DFT results

N12-SX run on ScAlNb₂O₈ [Cm, #8] finished: calculated width of the largest electronic gap close to EF = 5.005 eV, calculated HOMO-LUMO energy gap ΔEHL = 5.005 eV
r2SCAN+rVV10 run on bcc Nb(110)/cubic SrTiO₃(100) interface finished: minimum atom–atom distance between film and substrate = 2.15 angstrom, interface dipole Δ = 0.63 eV
r²SCAN run on Sc4CuSeS2 [P2/m] finished: mean density of states in a window of roughly ±0.2 eV centred on EF = 0.579 states/eV per atom
r2SCAN+rVV10 run on face-centered cubic Ag(111)/monoclinic Nb₂O₅(100) interface (remark: this method failed a lab check: work of separation) finished: W_sep = 0.700 J/m²
r²SCAN run on CaTiF6 [C2/m] finished: m*_DOS (electrons) = 26 m_0, conduction-band effective DOS at room temperature = 3.3e+21 cm⁻³, energy offset of the second conduction band from the first = 0.00 eV, effective mass (holes) = 6.6 m_0, hole DOS effective mass = 13 m_0, effective density of states for holes at room temperature = 1.2e+21 cm⁻³
r2SCAN+rVV10 run on K₂Y₂HfTe₆ [C2/m, #12] finished: formation energy from the elements = -1.45 eV/atom
r²SCAN run on Ca₅MnS₆ [C2/m, #12], T = 300 K finished: frequency ω at which the normalized cumulative κL of 100 nm grains reaches 50% = 135 cm-1, frequency ω at which the normalized cumulative κL of 100 nm grains reaches 90% = 279 cm-1
r2SCAN+U run on Rb₂NaTiF₆ [Immm, #71] finished: calculated energy band gap = 1.97 eV
r2SCAN+rVV10 with HSE06 band edges run on barium disulfide [C2/c, #15], Br substituting for S (Br_S) finished: (+/0) defect level above the top of the valence band = 1.53 eV, (+/0) defect level below the bottom of the conduction band = 1.18 eV, (0/-) defect level above the top of the valence band = 1.71 eV, (0/-) defect level below the bottom of the conduction band = 1.00 eV
r²SCAN run on orthorhombic lanthanum disulfide finished: convex hull distance ΔE_hull = 0.0 meV atom⁻¹, energy of cohesion = 5.43 eV/atom, ρ = 4.82 g/cm3; vs experiment: LaS2 (phase not stated): cohesive energy = 377.81 kcal/mol; LaS2 (tetragonal): density = 4.9 g/cm³
r²SCAN run on rhodium monoarsenide [Pnma, #62] finished: elastic compliance constant s11 at T = 0 K = 6.20 1/TPa, elastic compliance constant s22 at T = 0 K = 6.97 1/TPa, elastic compliance constant s33 at T = 0 K = 6.88 1/TPa, elastic compliance constant s12 at T = 0 K = -2.52 1/TPa, elastic compliance constant s13 at T = 0 K = -2.08 1/TPa, elastic compliance constant s23 at T = 0 K = -2.43 1/TPa
r²SCAN run on Sr₃Zn₃In [Cmcm, #63] finished: imaginary dielectric function ε2 (interband only) at 3 eV = 6.5, imaginary dielectric function ε2 (interband only) at 5 eV = 3.7